Calculated properties

DFT-r2SCAN run on tetragonal YbCu₂Ge₂ (ytterbium copper germanide) (space group #139) finished: product of resistivity and electron mean free path along the least favourable axis = 14.6 ×10⁻¹⁶ Ω m²
DFT-r2SCAN run on orthorhombic TiMoN₂ (titanium molybdenum nitride) (space group #59), dilute solid solution of selenium finished: enthalpy of solution of Se substituting for N = 4.71 eV, enthalpy of solution of Se substituting for N at the solubility limit = 5.83 eV, volume change per Se atom substituting for N = 14.5 Å3
DFT-r2SCAN run on PdRhTeO6 (space group P-31c) finished: elastic stiffness constant C11 = 305 GPa, elastic stiffness constant C12 = 143 GPa, elastic stiffness constant C13 = 97.7 GPa, elastic stiffness constant C33 = 172 GPa, elastic stiffness constant C44 = 37.1 GPa, elastic stiffness constant C15 = -22.5 GPa
r²SCAN+rVV10 run on orthorhombic ordered SbTe₀.₅Se₂.₅ (space group #63) finished: V/N = 31.7 Å³/atom
r²SCAN+U run on monoclinic NiFe₅O₈ (nickel iron oxide) (space group #12) finished: fully spin-polarised energy range at the top of the valence band = 0.99 eV, spin splitting between the conduction band edges = 0.70 eV
DFT-r2SCAN run on Ru2Pt (space group P-3m1), at 20 GPa finished: total magnetic moment per atom = 0.49 μ_B/atom
PBE+D3 run on zincblende BeSe (space group #216) finished: ΔE_f = -0.77 eV/atom
r²SCAN+SOC run on tetragonal C₂N₂Ru₃Ti (space group #139) finished: electronic DOS in a window of about ±0.2 eV centered on the Fermi energy = 0.876 states/eV per atom
DFT-r2SCAN run on tetragonal Ge₂O₇Y₂ (space group #96) finished: strongest infrared line wavenumber = 676 1/cm, band strength A of the most intense IR absorption = 1709 km/mol, total integrated IR intensity = 7984 km/mol, ω_LO,max = 896 1/cm
DFT-r2SCAN run on La3MgPt2AuIn2 (space group Amm2) finished: elastic stiffness constant C44 = 28.1 GPa, elastic stiffness constant C55 = 43.8 GPa, elastic stiffness constant C66 = 36.5 GPa
SevenNet-l3i5 (machine-learned potential) run on rhombohedral Ti₂B (titanium boride) (space group #160) finished: wavenumber of the lowest-lying optical phonon at the Brillouin zone centre (negative if imaginary) = 85.30 1/cm
r²SCAN with HSE06 band edges run on orthorhombic MgCrO₄ (magnesium chromium oxide) (space group #63), point defect Fe(Mg) (remark: further charges may be stable) finished: (+2/+1) thermodynamic transition level above the valence band edge = 0.11 eV, (+2/+1) thermodynamic transition level below the conduction band edge = 3.67 eV, (+1/0) thermodynamic transition level above the valence band edge = 2.44 eV, (+1/0) thermodynamic transition level below the conduction band edge = 1.35 eV